First-principles data

2H-YCuO2 (P6_3/mmc, hexagonal), substitutional F on the O site by hybrid DFT (HSE06) (remark: further charges may be stable) → transition level ε(+1/-1) measured from the VBM 2.70 eV, transition level ε(+1/-1) measured down from the CBM 1.25 eV
Ag2ZnF5 (Cc, monoclinic) by DFT (r2SCAN) → NN Zn–F separation 1.94 Å, NN Ag–F separation 2.08 Å
CaMg9Al3 (C2/m) by DFT (r2SCAN) → spectral width of the hyperbolic regime 0.00 eV, mean interband ε″ (800–2500 nm) 74
SrAu2Sn2 (P21/m) by PET-OMat-S (machine-learned potential) → atomic volume 26.0 Å³/atom